Simulation summary

[r2SCAN+rVV10] C8H6Cl3NO in Pc, monoclinic: hull distance = 240 meV atom⁻¹, E_coh = 4.82 eV/atom, theoretical density = 1.81 g/cm3